Ba3Mg [Cmcm]; r2SCAN; electrons outside the atoms per formula unit 0.04
orthorhombic InS(101) covered by hexagonal Ti₂AlC(0001); r2SCAN+rVV10; shortest distance across 2.40 Å; interface dipole 0.264 eV
CuZr₂S₄ [Fd-3m, cubic], (111) facet, top layer half a plane of Zr, then Cu; r2SCAN; work function 3.85 eV
rhombohedral CrCl₃(0001) covered by trigonal IrGe₄(0001); r2SCAN+rVV10; shortest distance across 3.62 Å; interface dipole -0.44 eV
LiI [P63/mmc]; r2SCAN+rVV10; calculated band gap 5.10 eV; vs expt.: LiI (Fm-3m): band gap 5.9 eV
HfZrSnC [P6₃mc, hexagonal]; r2SCAN; bulk modulus 142 GPa
La₃PdSi₃ [Imm2, orthorhombic]; r2SCAN; mean Bader charge (La) 1.38 e; mean Bader charge (Pd) -1.13 e; mean Bader charge (Si) -1.00 e
HgZn₂Se₃ [Imm2, orthorhombic]; r2SCAN; bulk modulus 60 GPa
Mg₂LaHgP₃ [P6₃/mmc, hexagonal], -1.2% uniaxial strain along [11-20]; CHGNet 0.3.0 (machine-learned potential); lowest optical phonon at the zone centre (negative if imaginary) 19.66 cm⁻¹
tungsten(II) oxide [Cccm, orthorhombic]; r2SCAN+U; largest atomic moment 1.58 μB; magnetisation 0.00 T; size of the spin polarisation at Fermi level 0.00 %; lead of parallel spins over the best other order -355 meV per magnetic atom
Ho4AlS2 [Cmcm], (023) surface; r2SCAN+rVV10; work function 3.29 eV
BaMgThTiO₆ [Pc, monoclinic]; MPB, on r2SCAN with the gap of HSE06; shortest wavelength at which a waveguide's dispersion is anomalous 599 nm
Ti₂MnRh [P4/mmm, tetragonal]; r2SCAN; electrons per atom (filled shells, Ti 3d) 2.8; band centre from the Fermi level (filled shells, Ti 3d) -2.36 eV; electrons per atom (filled shells, Mn 3d) 6.0; band centre from the Fermi level (filled shells, Mn 3d) -1.64 eV; electrons per atom (filled shells, Rh 4d) 8.3; band centre from the Fermi level (filled shells, Rh 4d) -3.56 eV
Zr₅SiSb₂ [I4/mcm, tetragonal], (100) facet; RPBE; adsorption energy of H by RPBE -0.99 eV; adsorption energy of OH by RPBE -2.15 eV; adsorption energy of H less that of OH by RPBE 1.16 eV
W6GeSi2 [P-62m]; PBEsol (remark: without LO-TO splitting); highest zone-center phonon frequency 381 cm-1
VCrAl [C2/m]; HSE06; calculated band gap 0.62 eV
SnVO₂ [P2₁/c, monoclinic]; r2SCAN+U+rVV10; volume 15.1 Å³/atom
VAsO₄ [P2₁/c, monoclinic]; r2SCAN; magnetisation 0.34 T
film of cubic ScAl₃(111) on monoclinic Ta₂O₅(100); r2SCAN+rVV10 with HSE06 band edges (remark: this method failed a lab check: a barrier's change between two metals on one substrate); electron barrier 0.35 eV; hole barrier 4.34 eV
Sc₃As₂S [P-3m1, trigonal]; r2SCAN; plasma energy 4.3 eV; root mean square Fermi speed 0.69 ×10⁶ m/s; coupling weighted logarithmic mean phonon energy 24 meV; coupling weighted root mean square phonon energy 26 meV; lambda times mean square phonon energy 170 meV²; phonon energy below which half of lambda lies 27 meV
Ti₃MoGa₂ [P4/mmm, tetragonal]; HISS; calculated band gap 0.00 eV
ML BiOI contacted by Ta(100); r2SCAN+rVV10 (remark: the sheet didn't stay whole); unrelaxed work of separation 1.635 J/m²; spacing 2.568 Å; work function of the contact 3.862 eV; change of vacuum level on adding the sheet 0.737 eV
Ta₃W₂Mo₃ [Immm, orthorhombic], +2.4% uniaxial strain along [010], other dimensions held; EAM (force field); energy relative to the unstrained cell 10.97 meV/atom; uniaxial stress, positive in tension 8.716 GPa
Pb₆Zr₅Se₁₆ [C2/m, monoclinic]; rev-vdW-DF2; volume 27.3 Å³/atom